Simulation summary

r²SCAN predicts that Sr3PtGe3 (space group C2/m) has an average partial charge on strontium by Bader partitioning of 1.34 e, an average partial charge on platinum by Bader partitioning of -1.33 e and an average partial charge on germanium by Bader partitioning of -0.89 e.